First-principles data

Compound	Symmetry	Functional	Unit cell volume (8 atoms) [Å³]
CaZnAsN	P4/nmm, no. 129	HSE03	139.8